Calculated properties

[r2SCAN+rVV10] GeInSn2Te in P-3m1, trigonal: conventional cell volume (10 atoms) = 326.0 Å³
[DFT (PBEsol)] Al2B2BaO7 in R32, rhombohedral: conventional cell volume (hexagonal axes) = 533.9 Å³, number of atoms in the cell = 36
[hybrid DFT (HSE06)] BaNiSn2 in R-3m: conventional cell volume (hexagonal axes) = 325.1 Å³, number of formula units Z = 3
[DFT (r2SCAN)] CdZn5 in P-62m, hexagonal: conventional cell volume (Z = 1) = 93.45 Å³, volume per atom = 15.58 Å³
[r2SCAN+U] Fe6Li10O32P8V in P1, triclinic: conventional cell volume = 587.1 Å³, number of formula units Z = 1
[DFT (r2SCAN)] B8Cr3V in Cm, monoclinic: conventional cell volume = 189.8 Å³, number of formula units Z = 2
[r2SCAN+rVV10] AuF2Sb in C2, monoclinic: conventional cell volume (48 atoms) = 840.0 Å³, volume per atom = 17.50 Å³
[HSEsol] Cu2LaNi3 in P6/mmm, hexagonal: conventional cell volume (6 atoms) = 84.72 Å³
[DFT (r2SCAN)] BaBrO2Tl in Cmcm, orthorhombic: conventional cell volume (Z = 4) = 443.2 Å³
[DFT (r2SCAN)] CaLi2Pt2 in I4/mmm, tetragonal: conventional cell volume = 180.7 Å³, number of atoms in the cell = 10, volume per atom = 18.07 Å³
[hybrid DFT (HSE06)] Cs3NaO8W2 in P-3m1, trigonal: conventional cell volume = 297.9 Å³, number of formula units Z = 1
[r2SCAN+rVV10] Au2NaP in I4_1/amd, tetragonal: conventional cell volume = 673.0 Å³, number of atoms in the cell = 32